{"formula": "hexagonal Ga12O17", "sg": "P6_3mc", "xc": "r2SCAN", "cell volume V [Å³]": 700.1, "number of atoms in the cell": 58, "volume per atom [Å³]": 12.07}
{"formula": "Ta3W5", "sg": "Im-3m", "xc": "r2SCAN", "cell volume V [Å³]": 264.5, "number of atoms in the cell": 16}
{"formula": "trigonal Mg3Se2S", "sg": "P-3m1", "xc": "r2SCAN+rVV10", "cell volume V [Å³]": 116.0, "number of atoms in the cell": 6}
{"formula": "Zr2GeC MAX phase", "xc": "MACE-MPA-0 (machine-learned potential)", "cell volume V (8 atoms) [Å³]": 131.8}
{"formula": "tetragonal AgHg8Cd23Te32", "sg": "P-42m", "xc": "r2SCAN+rVV10", "cell volume V [Å³]": 2207, "number of formula units Z": 1, "volume per atom [Å³]": 34.49}
{"formula": "monoclinic Cu5Sn2S7", "sg": "C2", "xc": "r2SCAN", "cell volume V [Å³]": 545.7, "number of formula units Z": 2}
{"formula": "InAs", "sg": "C2/m", "xc": "PBEsol", "cell volume V (4 atoms) [Å³]": 87.61}
{"formula": "monoclinic TiMoSe4", "sg": "Cm", "xc": "r2SCAN+D3(BJ)", "cell volume V [Å³]": 250.7, "number of formula units Z": 2}
{"formula": "cubic LaAu4Sb", "sg": "F-43m", "xc": "r2SCAN", "cell volume V (24 atoms) [Å³]": 522.0}
{"formula": "tetragonal Fe2Ni3Ag3", "sg": "P4mm", "xc": "EAM (force field)", "remark": "doubtful: it relaxed to a cell whose proportions differ from the given one's by over 8%", "cell volume V (8 atoms) [Å³]": 110.8, "volume per atom [Å³]": 13.84}
{"formula": "tetragonal K2SrNi4Ge4", "sg": "I4/mmm", "xc": "r2SCAN", "cell volume V (Z = 2) [Å³]": 528.7, "volume per atom [Å³]": 24.03}
{"formula": "orthorhombic In2Ga3TlSb6", "sg": "Pmm2", "xc": "PBEsol", "cell volume V [Å³]": 382.1, "number of atoms in the cell": 12}